DFT results

Q: What does r2SCAN+rVV10 give for Cd1 Ge1 K2 Se4 in I4̄2m?
A: The electron effective mass m_n* (density of states) is 0.47 mₑ, the effective conduction band density of states (300 K) is 8.1e+18 cm⁻³, the spacing of the two lowest CBs is 2.09 eV, the hole eff. mass is 1.1 mₑ, the valence band DOS mass is 3.4 mₑ and the effective DOS N_v (T = 300 K) is 1.6e+20 cm⁻³.

Q: What does r²SCAN give for Ca3 Mn1 Ni1 O6 in R3̄c (remark: not the ground state)?
A: The extinction coefficient k at 589 nm is 0.004, the refractive index n (λ = 193 nm) is 2.010 and the extinction coefficient k at 193 nm is 0.869.

Task: estimate the r²SCAN result for C1 Hf1 Se1 Ti1 in P6̄m2.
Answer: unscreened plasma energy of the conduction electrons 2.71 eV, minimum principal-axis bare plasma energy ħω_p,min 2.20 eV, lowest plasmon energy 8.76 eV, solar-weighted absorptance of an optically thick sample 49 %, visible light transmittance of a 10 nm film 42 % and spectral extent of optical hyperbolicity 0.00 eV

Q: What does GGA-PBEsol give for Rb2MnBr2Cl2 in I4/mmm (1 + 1 superlattice) (remark: not the ground state)?
A: The heat of formation is -1.55 eV per atom.

Task: estimate the revPBE result for marcasite FeTe₂ in Pnnm.
Answer: Fe spin moment 0.00 μ_B

Q: What does rMGGAC give for C1 Cr2 Pt1 W1 in P4/mmm (+0.5% biaxial strain parallel to (001))?
A: The N(E) within ~0.4 eV of E_F is 0.614 states/eV per atom and the largest local magnetic moment (spin contribution) is 2.342 μ_B.

Task: estimate the r2SCAN+rVV10 result for Ba4Ir2CuZn in P-6m2.
Answer: reflectance trough wavelength 690 nm and reflectance at the dip minimum 36 %

Q: What does r²SCAN give for Cr1 Mn1 P1 in P6̄2m?
A: The heat of formation is -0.49 eV per atom.

Q: What does r2SCAN+rVV10 with HSE06 band edges give for interstitial Sr in Sr4As2O in I4/mmm (in the growth that favours it most) (remark: further charges may be stable)?
A: The defect formation energy at the valence band maximum (q = +2) is -1.31 eV and the defect formation energy at the valence band maximum (q = 0) is 2.32 eV.

Task: estimate the r²SCAN result for NiPtGe2 in P21/m.
Answer: real part ε_1 of the complex permittivity for 633 nm light 4.6 and imaginary dielectric function ε_2(633 nm) 20

Q: What does r²SCAN give for Cu3 Ga5 Sr2 in P4̄m2?
A: The worst-axis resistivity scaling figure of merit ρ_0 × λ is 56.0 ×10⁻¹⁶ Ω m².

Task: estimate the r2SCAN+rVV10 result for ordered Cd₀.₂₅Zn₀.₇₅O in P4̄3m.
Answer: volume per atom 12.7 Å^3/atom

Q: What does r2SCAN + SOC give for Hg3 S2 Se1 in Cc (remark: The undoped crystal's own electrons and holes change the coefficient by 10 μV/K or more up to 10¹⁹ per cm³ at 300 K, up to 10²⁰ at 600 K and up to 10²⁰ at 900 K, and the second set's often at heavier doping and lower temperature too. Those values, of which some even have their sign reversed, hang on the overlap, and on giving electrons and holes the same relaxation time. r2SCAN can close a real gap)?
A: The 300 K undoped thermopower along the axis of third-highest σ is -51 uV/K, the 600 K undoped thermopower along the axis of third-highest σ is -41 uV/K and the 900 K undoped thermopower along the axis of third-highest σ is -35 uV/K.

Q: What does r2SCAN+U shifted to the HSE06 gap give for Al1 Co1 F6 in P1̄?
A: The principal refractive index at 589 nm (56° from b) is 1.54, the index of refraction at 589 nm for light polarized 31° from the c-axis is 1.57 and the principal refractive index at 589 nm (35° from b) is 1.57.

Q: What does r2SCAN+U+rVV10 give for YMnCl6 in C2?
A: The energy above the ground-state hull is 41 meV atom⁻¹ and the calculated density is 2.84 g/cm3.

Task: estimate the r2SCAN and r2SCAN+rVV10 result for Sb1 Sc1 Se3 in R3m.
Answer: largest linear electro-optic coefficient 18.8 pm/V, (n³r)_max 849 pm/V and maximum electro-optic figure of merit n³r/ε (ε along the field) 40.6 pm/V